First-principles data

Task: estimate the r²SCAN result for Hf3Os2Bi2 (I4/mmm).
Answer: shear modulus 32 GPa and Young's modulus 82 GPa

Q: What does r2SCAN+U give for BiFeSc₂O₆ (R3)?
A: The shear modulus is 67.6 GPa, the Young's modulus is 179 GPa, the Poisson ratio is 0.32, the density is 6.08 g/cm³, the hydrostatic bulk modulus is 165 GPa and the universal anisotropy index is 0.22.

Q: What does r²SCAN give for Fe₃ZnAl₄ (P4/mmm)?
A: The shear modulus is 80.1 GPa, the Young's modulus is 199 GPa, the Poisson ratio is 0.24, the density is 5.39 g/cm³, the hydrostatic bulk modulus is 127 GPa and the universal anisotropy index is 0.85.

Q: What does r²SCAN give for Bi₂ZrO₄Cl₂ (I4/mmm)?
A: The shear modulus is 36 GPa and the Young's modulus is 89 GPa.